| Formula | Symmetry | System | Theory | Remark | γel [mJ/(mol K²)] |
|---|---|---|---|---|---|
| cubic ZnHfPtPd | F-43m, #216 | - | PBEsol+DMFT | - | 4.840 |
| orthorhombic GaVS4 | Pnc2, #30 | - | PBEsol+DMFT | - | 2.220 |
| PtNi3Se6 | R3 | - | PBEsol+DMFT | - | 11.83 |
| tetragonal Ni4In3 | I4/mmm, #139 | - | PBEsol+DMFT | - | 14.847 |
| orthorhombic Zr2VB4 | Immm, #71 | (001) plane strained biaxially by -2.4% | PBEsol+DMFT | - | 6.594 |
| Heusler TiCo2Al | - | uniaxial [001] strain of +3%, laterally clamped | PBEsol+DMFT | - | 15.576 |
| tetragonal NbCo3Al2 | P4/mmm, #123 | - | PBEsol+DMFT | - | 9.114 |
| trigonal Co2Fe7 | P-31m, #162 | - | PBEsol+DMFT | - | 65.529 |
| trigonal Ba3Nb2TiO9 | P-3m1, #164 | at a pressure of 20 GPa | PBEsol+DMFT | - | 12.43 |
| trigonal VSn2PtSe8 | P3m1, #156 | [0001] axis strained uniaxially by +1.6% | PBEsol+DMFT | - | 59.18 |
| tetragonal Ni8P | I4/mmm, #139 | (100) surface, 10.9 Å thick film | PBEsol+DMFT | - | 86.328 |
| orthorhombic Sr3Cu2O5 | Immm, #71 | - | PBEsol+DMFT | doubtful: the run may have ended in a false, metastable or unconverged electronic or spin state | 16.39 |
| orthorhombic CoAg2Ni6Cu6 | Fmm2, #42 | at a pressure of 4 GPa | PBEsol+DMFT | - | 154.7 |
| orthorhombic YCoAl2 | Cmcm, #63 | - | PBEsol+DMFT | - | 9.216 |
| rhombohedral Hf7Rh6 | R-3m, #166 | - | PBEsol+DMFT | - | 28.04 |
| rhombohedral Fe3Sn2 | R-3m, #166 | (0001) biaxial strain, ε∥ = +3%, ε⊥ = 0 | PBEsol+DMFT | - | 136.40 |
| monoclinic Ni4TeS3 | Pm, #6 | at the lattice parameters of Be4TeS3 | PBEsol+DMFT | - | 18.304 |
| hexagonal BaRh2Zn3 | P6/mmm, #191 | - | PBEsol+DMFT | - | 3.768 |
| Fe3CoMn2 | C2/m | -1.6% biaxial strain in the (001) plane | PBEsol+DMFT | - | 43.854 |
| T′-phase La2CuO4 | - | - | PBEsol+DMFT | - | 2.667 |
| monoclinic Ru4Rh3Co | Pm, #6 | (001) plane strained biaxially by -0.8% | PBEsol+DMFT | - | 32.920 |
| Sc4TiAs5 | - | (100) film, t_film ≈ 8 Å, surface ∥ parent {310}_cubic, outermost Sc → Lu | PBEsol+DMFT | - | 9.07 |
| Co2Pt | - | (110) film, around 7 Å thick, {100} surface in the parent cubic setting | PBEsol+DMFT | - | 57.06 |
| Mo2SSeTe2 | P3m1 | - | PBEsol+DMFT | - | 1.728 |
| tetragonal TiNb2Mn3 | P4/mmm, #123 | [100] axis strained uniaxially by -1% | PBEsol+DMFT | - | 20.346 |
| rhombohedral Y3TiCo8 | R3m, #160 | at a pressure of 5 GPa | PBEsol+DMFT | - | 47.38 |
| monoclinic NiCo2Se4 | C2/m, #12 | (010) surface, 5.3 Å thick film | PBEsol+DMFT | - | 26.502 |
| trigonal Cu3Co4Ge2 | P-3m1, #164 | - | PBEsol+DMFT | - | 51.084 |
| tetragonal Ti5NbRh2 | P-4m2, #115 | - | PBEsol+DMFT | - | 31.488 |
| cubic NiSc2S4 | Fd-3m, #227 | - | PBEsol+DMFT | not the ground state | 47.243 |
| tetragonal TaNi4P2 | P4_2/mnm, #136 | (001) surface, 5.2 Å thick film | PBEsol+DMFT | - | 21.224 |
| monoclinic RuCo2Ni | Cm, #8 | (010) biaxial strain, ε∥ = +4.5%, ε⊥ = 0 | PBEsol+DMFT | - | 50.68 |